Al4GaPAs4(010) slab (Cm, No. 8), 8.0-Å-thick slab / rSCAN / E_vac − E_CBM: 4.17 eV
P6/mmm TaB2(10-11) on top of P-6m2 WC(10-10) / r²SCAN+rVV10 / work of separation (WoS): 3.79 J/m^2 / d_min (film–substrate): 1.60 Å / contact potential: -0.946 eV
Sc3As2Te (P63/mmc) / r2SCAN / nearest-neighbour bond length d(Sc–As): 2.68 Å / nearest-neighbour bond length d(Sc–Te): 2.99 Å
KIrS2 (P-3m1), (11-20) surface, 7.3 Å film / PBEsol / surface ionization potential: 3.55 eV
NiAl6Si2 (P-62m) / r2SCAN / worst-axis resistivity scaling figure of merit ρ0 × λ: 16.5 ×10⁻¹⁶ Ω m²
Al4W11(001) slab (P42/mnm, No. 136) / r2SCAN / vacuum work function: 4.22 eV
SrCaSeS (R3m) / r²SCAN+rVV10 / conduction-band density-of-states effective mass: 1.0 m₀ / NC (300 K): 2.6e+19 per cm³ / energy separation to the next conduction band: 2.60 eV / mh*: 0.84 m₀ / valence band DOS mass: 1.3 m₀ / Nv at 300 K: 3.8e+19 per cm³
BeLi2SiS4 (I-4, No. 82) / r2SCAN (remark: without LO-TO splitting) / maximum zone-center phonon frequency (no LO-TO splitting): 542 1/cm
Nb3Ta2Cs5O10F10 (Cm, No. 8) / an optimally tuned hybrid (PBE-based) / tuned fraction of short-range exact exchange: 23.7 % / spatial spread of the Wannier orbital on which the hybrid functional is tuned: 1.14 Å²
In2GeS4 (Pnma, No. 62), absolute temperature 300 K / r2SCAN / κ_lat (a axis): 1.1 W m⁻¹ K⁻¹ / LTC along the b-axis: 3.8 W m⁻¹ K⁻¹ / lattice thermal conductivity κl in the c direction: 1.9 W m⁻¹ K⁻¹
NbFeCa2O6 (P21/c, No. 14), absolute temperature 600 K / r²SCAN+U / frequency at 50% cumulative lattice thermal conductivity: 87 1/cm / frequency at 90% cumulative lattice thermal conductivity: 266 1/cm
Ga2CaAs2 (R-3m, No. 166) / r²SCAN + SOC (remark: The undoped crystal's own electrons and holes change the coefficient by 10 μV/K or more up to 10¹⁹ per cm³ at 600 K and up to 10¹⁹ at 900 K, and the second set's often at heavier doping and lower temperature too. Those values hang on the gap, and on giving electrons and holes the same relaxation time. r2SCAN usually makes a gap too narrow. HSE06 gives these bands a gap of 0.38 eV) / Seebeck coefficient Sa of the undoped material at 600 K: -140 uV/K / Seebeck coefficient Sa of the undoped material at 900 K: -149 uV/K / intrinsic c-axis thermopower at 600 K: 126 uV/K / intrinsic c-axis thermopower at 900 K: 106 uV/K
Au3Sb2 (R-3m, No. 166) / r2SCAN / unscreened Drude plasma energy: 7.91 eV / lowest principal unscreened plasma frequency: 7.05 eV / energy of the lowest plasmon mode: 9.72 eV / localized surface plasmon resonance quality factor −ε1/ε2 at 633 nm: 1.3 / total solar absorptance of an opaque surface: 17 % / T_lum (film thickness 10 nm): 15 %
Ni8W (I4/mmm, No. 139), uniaxially strained by +1.2% along [100] / PET-OMat-S (machine-learned potential) / atomic volume: 11.3 Å^3/atom
wurtzite GaN (P63mc, No. 186), (P_N + C_Ga) complex / r2SCAN (remark: C_Ga–P_N(+5) may not be converged; C_Ga–P_N can rearrange into a lower defect) / metastable (+5/+4) charge transition level above the VBM: 0.18 eV
V3NbTe8 (Cm, No. 8) / r²SCAN+rVV10 / second-order elastic constant C46: 0.2 GPa
AgKC2 (P4/mmm, No. 123) / HSE06 / lattice parameter a: 4.314 Å / cell length c: 5.317 Å / density ρ: 2.869 g/cm³ / ⟨dNN⟩: 1.906 Å / shortest center-to-vertex distance in the K coordination polyhedron: 3.113 Å / d_max from K to its first coordination shell: 3.113 Å
Cs5H3F2 (C2/m, No. 12), (001) in-plane biaxial strain of -1.2% / r2SCAN / E_strain: 0.784 meV atom⁻¹ / average of the two in-plane principal stresses (tension taken as positive): -0.357 GPa
PuPbK2S4 (P2/m, No. 10) / r²SCAN+rVV10 shifted to the HSE06 gap / refractive index extrapolated to infinite wavelength: 2.51 / high-frequency dielectric constant: 6.29 / index of refraction at 589 nm: 2.49 / Δn(λ → ∞): 0.398 / double refraction for 589 nm light: 0.395 / photon energy hν at the 1 per micron onset of direct absorption: 1.37 eV
Zr3HfO8 (P1, No. 1), point defect Nb_Hf / r²SCAN with HSE06 band edges / zero-phonon line (ZPL) for hole capture at q = 0: 3.81 eV / Franck–Condon relaxation energy on hole trapping by the 0 charge state: 0.86 eV / mean phonon energy Eph for capture of a hole by the 0 charge state: 76 meV / lower bound to the Huang-Rhys S factor for hole capture at a centre in charge state 0: 11.3 / luminescence peak if a centre of charge 0 captures a hole radiatively: 2.95 eV
Tl2AgGeBr5 (Cmc21) / r²SCAN+rVV10 / E_hull: 26 meV atom⁻¹ / cohesive energy Ec: 2.85 eV per atom / density ρ: 6.00 g/cm³ / heat of formation with spin-orbit effects included: -0.663 eV per atom
CaS2O3·6H2O (P-1, No. 2) / r²SCAN+rVV10 / modulus of rigidity (G): 15.7 GPa / Young's modulus E: 40.9 GPa / Poisson ratio: 0.30 / density ρ: 1.98 g/cm³ / incompressibility K: 33.7 GPa / universal elastic anisotropy index: 0.49 [experiment: density = 1.873 g/cm³]
amorphous Si51Sr30Zr19 oxynitride with 19% N / r²SCAN+rVV10 (remark: a learned potential made the glass) / site-averaged N Born charge: -2.36 e / site-averaged O Born charge: -1.99 e / site-averaged Si Born charge: 3.16 e / site-averaged Sr Born charge: 2.51 e / site-averaged Zr Born charge: 4.41 e
Nb2CaO6 (C2/m, No. 12), electrons in the conduction band / r²SCAN + SOC / highest power factor normalised by the relaxation time at 300 K: 8.0 ×10¹⁰ W/(m K² s) / highest power factor normalised by the relaxation time at 600 K: 27 ×10¹⁰ W/(m K² s) / highest power factor normalised by the relaxation time at 900 K: 38 ×10¹⁰ W/(m K² s)